{"compound": "NbMoO4", "space_group": "Cmmm", "method": "PBE+U", "volume of the conventional unit cell (Z = 2) [Å³]": 139.3}
{"compound": "HgZn3S3Te", "space_group": "R3m", "method": "DFT (PBEsol)", "unit cell volume (hexagonal axes) [Å³]": 542.0, "number of formula units Z": 3, "volume per atom [Å³]": 22.58}
{"compound": "cubic ordered InAs₀.₂₅Sb₀.₇₅", "space_group": "#215", "method": "PBE+D3(BJ)", "unit cell volume (8 atoms) [Å³]": 266.9, "volume per atom [Å³]": 33.37}
{"compound": "Ba2UN2S2", "space_group": "I4/mmm", "method": "DFT (r2SCAN)", "unit-cell volume (14 atoms) [Å³]": 311.5}
{"compound": "trigonal SrSiV₂O₈", "space_group": "#147", "method": "PET-OMat-S (machine-learned potential)", "cell volume V (Z = 1) [Å³]": 167.5}
{"compound": "tetragonal TiNiCo₂ intermetallic", "space_group": "#123", "method": "PET-OMat-S (machine-learned potential)", "volume of the conventional unit cell [Å³]": 46.19, "number of atoms in the cell": 4}
{"compound": "hexagonal lithium strontium phosphide (LiSrP)", "space_group": "#194", "method": "DFT (r2SCAN)", "conventional cell volume (6 atoms) [Å³]": 133.3}
{"compound": "tetragonal barium zirconium oxide (BaZrO₃)", "space_group": "#140", "method": "DFT (PBEsol)", "volume of the unit cell [Å³]": 294.6, "number of atoms in the cell": 20, "volume per atom [Å³]": 14.73}